MS-B86bl run on TaAs (tantalum arsenide) (space group I41md) finished: unit cell volume (Z = 4) = 137.3 Å³, volume per atom = 17.16 Å³
DFT (PBEsol) run on CsCuTlBi (space group R3m) finished: unit-cell volume (hexagonal axes) = 403.1 Å³, number of atoms in the cell = 12
r2SCAN meta-GGA run on MgSn(BO3)2 (space group R-3) finished: volume of the conventional unit cell (hexagonal axes, 30 atoms) = 287.4 Å³, volume per atom = 9.580 Å³
optB86b-vdW run on (H3O)Cl·H2O (space group P1) finished: conventional cell volume (Z = 1) = 85.44 Å³
SevenNet-0 (machine-learned potential) run on ordered Sn0.5Ge0.5S1.5Se0.5 (space group Ima2) finished: volume of the conventional unit cell = 562.9 Å³, number of atoms in the cell = 24
PET-OMat-S (machine-learned potential) run on ZrAsP (space group Pmc21) finished: volume of the conventional unit cell = 217.2 Å³, number of atoms in the cell = 12, volume per atom = 18.10 Å³
SevenNet-0 (machine-learned potential) run on FeNi (space group R-3m) finished: cell volume (hexagonal axes, Z = 3) = 67.63 Å³
DFT (PBEsol) run on defect chalcopyrite cadmium thioaluminate (space group I-4) (remark: doubtful) finished: unit cell volume = 309.4 Å³, number of atoms in the cell = 14